{"compound": "monoclinic SbSe2Tl", "space_group": "P21/m, no. 11", "method": "r²SCAN+rVV10", "cell volume V (16 atoms) [Å³]": 448.2}
{"compound": "tetragonal RuY4Zn3", "space_group": "P4/mmm, no. 123", "method": "PET-OMat-S (machine-learned potential)", "unit cell volume [Å³]": 177.0, "number of atoms in the cell": 8}
{"compound": "cubic GaLiPdZr", "space_group": "P-43m, no. 215", "method": "DFT (PBEsol)", "unit-cell volume [Å³]": 247.7, "number of formula units Z": 4}
{"compound": "CoNiGeSi", "space_group": "P21", "method": "DFT (PBE)", "unit-cell volume [Å³]": 95.56, "number of atoms in the cell": 8, "volume per atom [Å³]": 11.95}